Computed values

Within r²SCAN, CaPdBi (space group Pnma) is found to have a unscreened plasma energy of free electrons of 3.54 eV, a least unscreened plasma energy over polarisations of 3.09 eV, a lowest plasmon of 11.50 eV, a sunlight absorbed by an opaque piece of 54 %, a daylight through a 10 nm film of 37 % and a width of hyperbolic range of 0.00 eV.
Cd4Hg2SeSTe4 (space group C222) (+0.5% biaxial strain in the (001) plane) was studied in Stillinger-Weber (force field), where its volume equals 31 Å³/atom.
The neutral hydrogen interstitial in Al5AsSb4 (space group I-4) (40-atom simulation cell) was studied in GGA-PBEsol (remark: doubtful: the moment doesn't fit the electron count, so bands are partly filled on this k-mesh), where its net spin moment of the cell equals 0.503 μB and its largest spin moment on one atom equals 0.029 μB.
Ta3Mo2Fe (space group P4/mmm) was studied in HISS, where its calculated band gap equals 0.0 eV.